Computed values

## ReTaS3Te (space group P3m1)
rVV10 results
unit-cell volume: 127.6 Å³
number of formula units Z: 1

## MgAl7 (space group R-3m)
PET-MAD-S 1.6 (machine-learned potential) results
volume of the conventional unit cell (hexagonal axes): 398.7 Å³
number of atoms in the cell: 24

## Li16Ni4CrO32P7 (space group P1)
r2SCAN+U results
unit cell volume (60 atoms): 647.4 Å³

## copper zirconium phosphide (Cu2ZrP2) (space group P-3m1)
HSE12s+SOC results
unit cell volume: 78.12 Å³
number of atoms in the cell: 5

## cadmium tin antimonide (CdSnSb2) (space group R3m)
PBEsol results
cell volume V (hexagonal axes, 12 atoms): 412.5 Å³
volume per atom: 34.38 Å³

## hafnium vanadium nitride (HfVN2) (space group P-3m1)
PBE results
cell volume (4 atoms): 42.84 Å³
volume per atom: 10.71 Å³

## LiFeP2O7 (lithium iron(III) pyrophosphate) (space group C2)
r2SCAN+U results
unit cell volume (22 atoms): 232.3 Å³

## scandium indium nitride (ScInN2) (space group R-3m)
PET-MAD-S 1.6 (machine-learned potential) results
volume of the conventional unit cell (hexagonal axes): 142.8 Å³
number of formula units Z: 3
volume per atom: 11.90 Å³

## magnesium indium selenide (Mg3In2Se6) (space group R3)
PET-OMat-S+D3(BJ) (machine-learned potential) results
volume of the unit cell (hexagonal axes, Z = 3): 902.8 Å³

## skutterudite cobalt triarsenide (space group Im-3)
r2SCAN results
unit cell volume (32 atoms): 551.4 Å³
volume per atom: 17.23 Å³

## platinum thallium silicide (Pt5TlSi) (space group P4/mmm)
r2SCAN results
conventional cell volume (7 atoms): 113.8 Å³

## silver copper tin selenide (AgCuSnSe3) (space group Cm)
PBEsol results
cell volume V (12 atoms): 297.5 Å³

## SnInGeTe (space group R-3m)
r2SCAN+rVV10 results
unit cell volume (hexagonal axes, 24 atoms): 770.6 Å³

## rock-salt NaF (space group Fm-3m)
PBE results
cell volume V: 103.6 Å³
number of atoms in the cell: 8

## YAH (yttrium orthoaluminate)
SCAN results
unit cell volume: 116.9 Å³
number of atoms in the cell: 10

## InAlBAs3 (space group P3m1)
MACE-MPA-0 (machine-learned potential) results
conventional cell volume: 133.9 Å³
number of atoms in the cell: 6

## YScAlN3 (space group C2/m)
r2SCAN results
cell volume V (24 atoms): 280.0 Å³

## MgZnSi2O6 (space group Cm)
PET-OMat-S (machine-learned potential) results
unit-cell volume: 213.2 Å³
number of formula units Z: 2

## intermetallic TiTaMo2 (space group Pmmm)
LDA results
cell volume: 62.19 Å³
number of atoms in the cell: 4

## Y3GaN (space group Pm-3m)
r2SCAN results
volume of the unit cell: 106.2 Å³
number of atoms in the cell: 5

## Ca4BiSb3O14 (space group C2/m)
r2SCAN results
volume of the unit cell: 577.7 Å³
number of formula units Z: 2
volume per atom: 13.13 Å³

## HfVGa (space group P4/nmm)
r2SCAN+D3(BJ) results
volume of the unit cell: 98.79 Å³
number of formula units Z: 2
volume per atom: 16.46 Å³

## CoBeSiO4 (space group I212121)
r2SCAN+U results
volume of the conventional unit cell: 267.1 Å³
number of atoms in the cell: 28

## Mg3SeTe2 (space group P3m1)
CHGNet 0.3.0+D3(BJ) (machine-learned potential) results
unit cell volume: 181.7 Å³
number of formula units Z: 1

## calcium vanadium oxide (CaVO3) (space group R-3c)
PBEsol results
volume of the unit cell (hexagonal axes): 314.2 Å³
number of formula units Z: 6

## FeRbSiO4 (space group P63)
r2SCAN+U results
volume of the conventional unit cell: 225.3 Å³
number of formula units Z: 2

## praseodymium palladium oxide (Pr2PdO4) (space group I4/mmm)
r2SCAN results
unit cell volume (14 atoms): 203.6 Å³

## TiCsBO4 (space group P63mc)
r2SCAN results
cell volume: 216.4 Å³
number of formula units Z: 2
volume per atom: 15.46 Å³

## GaY4C2S (space group P-6m2)
r2SCAN results
cell volume: 163.7 Å³
number of formula units Z: 1
volume per atom: 20.46 Å³

## weberite-type NbNd3O7 (space group Cmcm)
r2SCAN results
conventional cell volume (44 atoms): 630.1 Å³

## ordered In0.25Ga0.75P0.75Sb0.25 (space group P3m1)
PBEsol results
cell volume (8 atoms): 187.5 Å³

## indium bismuth phosphide (In2BiP) (space group P-4m2)
SevenNet-0+D3(BJ) (machine-learned potential) results
remark: doubtful: it relaxed to a cell whose proportions differ from the given one's by over 8%
cell volume V (Z = 1): 126.4 Å³